Calculations on orthorhombic BeIF [C222$_1$] with HSE06+D3 yield a unit cell volume (12 atoms) of 243.7 Å³ and a volume per atom of 20.31 Å³. Calculations on tetragonal WOsRh$_2$ [P4/mmm] with r²SCAN yield a unit cell volume of 56.76 Å³, a number of formula units Z of 1 and a volume per atom of 14.19 Å³.